DFT results

compound; space group; system; method; result
Ti₄Mo₂Si₅ (titanium molybdenum silicide); #72; -; r²SCAN; "reflectance at 450 nm 49 %; reflectance at 550 nm 50 %; reflectance at 633 nm 49 %; reflectance at 650 nm 49 %"
BaCu₂HfSe₄ (barium copper hafnium selenide); #23; -; r²SCAN; calculated Eg (direct) 1.663 eV
LaAu10Zn2; Fmmm; -; r²SCAN; "CIELAB lightness L* 87; CIE a* -3; CIELAB yellow-blue coordinate b* 15; chroma in the CIE L*a*b* colour space 15"
Hg4Se3Te; R3m; -; r²SCAN; mean atomic volume 31.0 Å³ per atom
Hf₂S (hafnium sulfide); #194; -; r²SCAN; "density of states at the Fermi level with spin-orbit coupling 0.41 per eV per atom; cohesive energy Ec including the spin-orbit interaction 6.16 eV/atom"
KMnScS₃ (potassium manganese scandium sulfide); #63; -; r²SCAN; mean combined spin moment of each Mn atom and the polarization it induces 4.83 μ_B
ZrMoWO8; Cm; +0.75% uniaxial strain along [010]; PBEsol; "longest O–neighbour distance in the first coordination sphere 1.821 Å; average transverse strain -0.482 %"
Be₃TaN₃ (beryllium tantalum nitride); #194; -; HSE06; calculated band-gap energy 0.07 eV